{"formula": "thulium actinium tungsten oxide TmAcWO6", "sg": "P312", "case": "Mn_W center", "xc": "HSE06", "remark": "4f levels left out", "(−2/−3) defect level above the top of the valence band [eV]": 3.71, "(−2/−3) defect level below the bottom of the conduction band [eV]": 0.97}
{"formula": "AlIn3P2As2", "sg": "Amm2", "case": "uniaxial ε_[001] = +1.5%, ε_⊥ = 0", "xc": "HSE06", "lowest q = 0 optical phonon frequency ν_opt (minus sign if imaginary) [cm^-1]": 49.73}
{"formula": "mercury rhenium oxide HgRe2O8", "sg": "P-3", "xc": "r²SCAN+rVV10", "density of states effective mass for electrons [m0]": 3.0, "N_c at 300 K [per cm³]": 1.3e+20, "gap to the next-higher conduction band [eV]": 0.96, "hole eff. mass [m0]": 4.7, "valence-band density-of-states effective mass [m0]": 8.2, "N_V (300 K) [per cm³]": 5.9e+20}
{"formula": "film of hexagonal MoTe2 (0001) on orthorhombic V2MoO8 (010)", "xc": "r²SCAN+rVV10", "work of separation W_sep [J/m^2]": 0.40, "minimum atom–atom distance between film and substrate [Å]": 3.16, "interface dipole Δ [eV]": -1.87}
{"formula": "Mn2P5O15", "sg": "P2/c", "xc": "r²SCAN+U", "average volume per atom [Å^3/atom]": 12.5}
{"formula": "RuPtYBa3O9", "sg": "C2/m", "case": "600 K", "xc": "r2SCAN", "κ_L along a [W/m·K]": 1.2, "b-axis lattice thermal conductivity [W/m·K]": 1.2, "LTC along the c-axis [W/m·K]": 1.1}
{"formula": "NbAu3Se3Te", "sg": "R3m", "xc": "TASK", "absorption edge at α = 10 μm⁻¹ [eV]": 2.127, "spectral reflectance at 589 nm [%]": 33.56, "refractive index at a wavelength of 589 nm": 3.700, "k (589 nm)": 0.432, "refractive index at a wavelength of 193 nm": 1.786, "k (193 nm)": 0.923}
{"formula": "gold zirconium telluride Au2ZrTe3", "sg": "P2_1/m", "xc": "r²SCAN+rVV10", "calculated band gap energy E_g of the free-standing monolayer [eV]": 0.00}
{"formula": "CuAlBr4", "sg": "P-42c, No. 112", "case": "Tm incorporated on the Cu sublattice", "xc": "r²SCAN+rVV10 with HSE06 band edges", "remark": "4f levels left out", "(+2/+1) defect level above the top of the valence band [eV]": 1.67, "(+2/+1) defect level below the bottom of the conduction band [eV]": 2.31, "(+1/0) defect level above the top of the valence band [eV]": 1.91, "(+1/0) defect level below the bottom of the conduction band [eV]": 2.08, "(0/−2) defect level above the top of the valence band [eV]": 3.62, "(0/−2) defect level below the bottom of the conduction band [eV]": 0.36}
{"formula": "Al2EuSi2O8", "sg": "P-3", "xc": "r2SCAN", "electron band mass [m0]": 0.47}
{"formula": "Al0.66Ta0.2Hf0.14O1.77 glass", "xc": "r2SCAN", "remark": "a learned potential made the glass", "static relative permittivity ε_r": 12.905}
{"formula": "calcium fluoride CaF2", "sg": "Fm-3m", "case": "O_F center", "xc": "HSE06", "luminescence band width at 300 K for capture of an electron by the defect with charge 0 [eV]": 0.83}
{"formula": "SrGe7P12", "sg": "R-3", "xc": "r2SCAN", "high-frequency dielectric constant": 11.6, "refractive index": 3.40, "birefringence": 0.264, "reflectivity below the band gap": 0.298, "α_el [Å³ per formula unit]": 79.9, "highest LO frequency of the IR-active modes [cm^-1]": 436}
{"formula": "Mg2P2Se6", "sg": "C2/m", "xc": "r²SCAN+rVV10 shifted to the HSE06 gap", "refractive index at 589 nm normal to the ab plane": 2.37, "refractive index along the b axis at 589 nm": 2.79, "RI at 589 nm (along a)": 2.79}
{"formula": "CH4Co2O7P2", "sg": "C2/c", "xc": "r²SCAN+rVV10 shifted to the HSE06 gap", "photon energy hν at the 1 per micron onset of direct absorption [eV]": 4.53, "calculated energy difference ΔE (absorption onset minus band gap) [eV]": 0.09, "photon energy hν at the 10 per micron onset of direct absorption [eV]": 7.61, "direct-transition absorption coefficient α(589 nm) [per μm]": 0.00, "ideal solar cell efficiency for a 0.5 μm thick absorber with direct absorption only [%]": 0.0}
{"formula": "Sr3Ni4Sn4", "sg": "I-43m", "xc": "r2SCAN", "bare intraband plasma frequency ħω_p [eV]": 2.43, "lowest plasmon energy [eV]": 12.66, "negative of the ratio of the real to the imaginary part of the permittivity at 633 nm": 0.13, "total solar absorptance of an opaque surface [%]": 45, "daylight transmittance of a 10 nm film [%]": 31, "average interband ε₂ between 800 and 2500 nm": 35}
{"formula": "Sr4OI6", "sg": "P6_3mc", "xc": "r²SCAN+rVV10", "one-dimensional r.m.s. amplitude of vibration of strontium atoms at 0 K [Å]": 0.048, "one-dimensional r.m.s. amplitude of vibration of oxygen atoms at 0 K [Å]": 0.061, "one-dimensional r.m.s. amplitude of vibration of iodine atoms at 0 K [Å]": 0.046}
{"formula": "Si3TeO8", "sg": "C2", "case": "in the unit cell of TeSe3O8", "xc": "PBEsol", "calculated band gap [eV]": 2.86}
{"formula": "silver gallium aluminum oxide Ag2GaAlO4", "sg": "I-4", "xc": "r2SCAN", "remark": "without LO-TO splitting", "highest Γ-point phonon frequency [cm^-1]": 786}
{"formula": "Ba3Si2As4", "sg": "C2/c", "case": "Se_As center, 8f lattice site located at 0.24, 0.43, 0.25", "xc": "DD-RSH-CAM", "(+1/0) defect level above the top of the valence band [eV]": 1.41, "(+1/0) defect level below the bottom of the conduction band [eV]": 0.02}
{"formula": "film of trigonal BeF2 (10-10) on tetragonal GeO2 (101)", "xc": "r²SCAN+rVV10", "work of separation W_sep [J/m^2]": 1.98, "minimum atom–atom distance between film and substrate [Å]": 1.59}
{"formula": "Ge2O3", "sg": "R-3", "xc": "r²SCAN+rVV10", "germanium phonon band centre [cm^-1]": 237, "oxygen phonon band centre [cm^-1]": 484}
{"formula": "RbK2NaBr4", "sg": "P2/m", "xc": "rev-vdW-DF2", "average volume per atom [Å^3/atom]": 35.4}
{"formula": "Sc3O", "sg": "P6322", "xc": "r2SCAN", "magnetic moment [μB/atom]": 0.00}